{"compound": "V6PtNi", "space_group": "Pm-3", "method": "DFT-PBEsol", "lowest optical phonon at the zone centre (negative if imaginary) [cm⁻¹]": 121.8}
{"compound": "YSbSe3", "space_group": "P21/m", "system": "F on Se's site, site 2e at 0.1 0.25 0.66", "method": "r2SCAN+rVV10 with HSE06 band edges", "unpaired electrons (charge +1)": 0.00, "unpaired electrons (charge 0)": 1, "unpaired electrons (charge -1)": 0.00}
{"compound": "Cs2Au3Tl", "space_group": "Pmma", "method": "DFT (r2SCAN)", "states at the Fermi level [per eV per atom]": 0.062}
{"compound": "CdYCsTe3", "space_group": "Cmcm, No. 63", "method": "r2SCAN+rVV10", "remark": "without LO-TO splitting", "top optical phonon [cm⁻¹]": 179}
{"compound": "Zn3CdS3Se", "space_group": "Cm, No. 8", "system": "(010) facet, 5.9 Å slab", "method": "DFT (LDA)", "remark": "doubtful: it includes the strain energy of another functional's geometry", "surface energy [J/m²]": 0.6}
{"compound": "HfSe3O9", "space_group": "Cc, No. 9", "method": "DFT (r2SCAN)", "energy above hull [meV/atom]": 28, "cohesive energy [eV/atom]": 4.43, "density [g/cm³]": 4.49, "formation energy with spin-orbit coupling [eV/atom]": -1.387}
{"compound": "Ni3P2O8", "space_group": "Cmce, No. 64", "method": "r2SCAN+U", "Curie Weiss temperature [K]": -5.2}
{"compound": "Sn2Zn2KCs3", "space_group": "Pm, No. 6", "method": "DFT (r2SCAN)", "elastic constant (C44) [GPa]": 12.0, "elastic constant (C55) [GPa]": 6.9, "elastic constant (C66) [GPa]": 4.4, "elastic constant (C15) [GPa]": -3.6, "elastic constant (C25) [GPa]": 3.1, "elastic constant (C35) [GPa]": 1.5}
{"compound": "ZrNb3O6", "space_group": "R-3", "system": "at 300 K", "method": "DFT (r2SCAN)", "cubic forces at classical thermal displacements percent of harmonic": 12, "four phonon percent of heat carrying phonons scattering": 2, "tunnelling percent of conductivity": 2}
{"compound": "GaV3O9", "space_group": "C2/c", "method": "DFT (r2SCAN)", "hole mass (at 9° from the normal to the bc plane) [m_e]": 3.3, "hole mass (at 9° from c) [m_e]": 15, "hole mass (along b) [m_e]": 26}
{"compound": "PbSiC3", "space_group": "R3m", "method": "rev-vdW-DF2", "density of states within about 0.2 eV of the Fermi level [states/eV per atom]": 0.297}
{"compound": "cubic ZrO2(111)/α-Li2O(111) heterojunction", "method": "r2SCAN+rVV10 with HSE06 band edges", "valence offset (film less substrate) [eV]": 0.0897, "conduction offset (film less substrate) [eV]": -1.58}